With PET-OMAD-S (machine-learned potential), we obtain for Al3ZnSc2 [P6_3/mmc, no. 194] a unit cell volume of 208.3 Å³ and a number of atoms in the cell of 12.